Simulation summary

CaVMoO6 (calcium vanadium molybdenum oxide) (Cc) | r2SCAN+U | computed direct gap Eg^dir: 1.31 eV
intermetallic Sc6ZnBi2 (P-62m) | r2SCAN | magnetic moment on the bismuth atom: -0.04 Bohr magnetons
Cd4TeS3 (R3m), at 300 kelvin | r2SCAN+rVV10 | κL along a: 4.2 W/mK | phonon thermal conductivity along b: 4.2 W/mK | lattice thermal conductivity along the c axis: 2.7 W/mK
NaSi (C2/c), Si vacancy, site 8f at 0.06 0.2 0.69 | DD-RSH-CAM | E(+2/+1) - E_VBM: 0.34 eV | E_CBM - E(+2/+1): 1.51 eV | E(+1/0) - E_VBM: 0.75 eV | E_CBM - E(+1/0): 1.09 eV | E(0/-1) - E_VBM: 1.53 eV | E_CBM - E(0/-1): 0.31 eV